Simulation summary

At the HSE06 level, the C₃Eu₄I₃LiN₆(112̄1) surface in P6₃/mmc (terminated by N over C (out of LiC₃) and N, from the bulk band edges) shows a surface ionization potential (IP) of 4.44 eV. At the r²SCAN level, the O₆Sn₂Zr(110) surface in P4₂/mnm shows a surface ionization potential (IP) of 7.35 eV. According to LDA, the BrK₃O(100) surface in P4/mbm (thickness t = 14.5 Å) has a surface ionization potential (IP) of 2.05 eV. According to r²SCAN+D3(BJ), a 2D sheet of HfSTe in P3m1 (2L) has a surface ionization potential (IP) of 4.80 eV.